Calculated properties

Q: What does DFT-LDA give for Sb$_4$Se$_3$ (No. 166)?
A: The cell volume V (hexagonal axes, Z = 3) is 558.7 Å³.

Q: What does MACE-MPA-0 (machine-learned potential) give for RuCaSrO$_4$ (No. 107)?
A: The cell volume V (14 atoms) is 188.3 Å³.

Q: What does r²SCAN give for MgRb$_2$SiTe$_4$ (No. 121)?
A: The cell volume V is 568.6 Å³ and the number of formula units Z is 2.

Task: estimate the r²SCAN result for GaZr$_2$Sb (No. 11).
Answer: cell volume V (8 atoms) 167.4 Å³